Computed values

| compound | space group | case | functional | result | lab value |
|---|---|---|---|---|---|
| Y11Pd4Al9 | #65 | - | r²SCAN | ΔHf -0.65 eV/atom | - |
| Cd2ZnSe3 | Imm2 | holes | r2SCAN + SOC | peak thermoelectric power factor per relaxation time at 300 K for a thermopower magnitude of 100 μV/K or more 6.7 ×10¹⁰ W/(m K² s); peak thermoelectric power factor per relaxation time at 600 K for a thermopower magnitude of 100 μV/K or more 25 ×10¹⁰ W/(m K² s) | - |
| Eu3InP3 | #62 | - | HSE | calculated smallest valence-to-conduction band separation at the same k-point 0.17 eV | band gap 0.5 eV (approximate, from Eg/2kT fit over 130-300 K, resistivity vs temperature) |
| orpiment (As2S3) | P21/c | - | r2SCAN+rVV10 | largest phonon frequency in the Brillouin zone 399 cm^-1; phonon band center 209 cm^-1; Debye temperature from the mean lattice vibrational frequency 401 K; largest phonon DOS gap 73 cm^-1; zero-point vibrational energy (ZPVE) 38.8 meV per atom; cv at 298 K 0.457 J/(g K) | As2S3 (amorphous): Debye temperature 450 K (calorimetric, glass, from Cp-T curves up to Tg, ±50 K, heat capacity curves) |
| orthorhombic Bi2SiO5 (100) covered by cubic CoSi2 (110) | - | - | r2SCAN+rVV10 | minimum atom–atom distance between film and substrate 1.65 Å | - |
| SrZn(SO4)2 | #148 | - | r²SCAN | ΔHf -1.97 eV/atom | - |
| FeNi2Al3 | #123 | - | r²SCAN | average QTAIM atomic volume of Fe 18.5 Å³; average QTAIM atomic volume of Ni 17.5 Å³; average QTAIM atomic volume of Al 5.8 Å³ | - |
| CaIrGa5 | #123 | - | r²SCAN | lightness (L*) 83; CIELAB a* 3; b* 7; CIE 1976 a,b chroma 7 | - |